A substitutional Li impurity at the Mg site in Al2 Mg1 O6 Ti1 in R3, No. 146 was studied in DD-RSH-CAM (remark: further charges may be stable), where its transition level above valence band (0/-1) equals 1.97 eV and its transition level below conduction band (0/-1) equals 5.09 eV. Na3TaSe4 in I-42m was studied in r²SCAN, where its static dielectric constant equals 6.1.